DFT results

When SnGa2Mg2 in P4/mbm is calculated with r2SCAN meta-GGA, the real part of the dielectric function at 633 nm is -36 and the imaginary part of the relative permittivity at 633 nm is 15.

When NiMg2La in Cmcm is calculated with r2SCAN meta-GGA, the real part of the dielectric function at 633 nm is -6.1 and the imaginary part of the relative permittivity at 633 nm is 26.